DFT results

sodium tetrachloropalladate in Cmmm by HSE -> computed VBM–CBM gap 1.80 eV
W2Te3S in R3m by HSE -> computed VBM–CBM gap 1.18 eV
CsCl-type potassium bromide by DD-RSH-CAM with spin-orbit coupling -> computed VBM–CBM gap 7.15 eV [measured: KBr (NaCl structure, Fm-3m): band gap = 7.5 eV (approximate value)]
NaRa2IO6 in Fm-3m by HSE -> computed VBM–CBM gap 4.32 eV